First-principles data

Within PBEsol, CaRhSi3 (I4mm) (on the lattice of CaRhGe3) is found to have an out-of-plane (c-axis) ρλ product of 14.20 10⁻¹⁶ Ω m².
Within r2SCAN, BaPdInSn2 (I4mm) is found to have an out-of-plane (c-axis) ρλ product of 22.53 10⁻¹⁶ Ω m².
Within PBEsol, In2AlP3 (P-3m1) (-2% biaxial strain in the (0001) plane) is found to have an out-of-plane (c-axis) ρλ product of 11.98 10⁻¹⁶ Ω m², a strain energy of 6.572 meV atom⁻¹ and an average in-plane stress (tensile positive) of -2.849 GPa.
Within PBEsol, Au2AgSn2 (P-3m1) is found to have an out-of-plane (c-axis) ρλ product of 10.51 10⁻¹⁶ Ω m².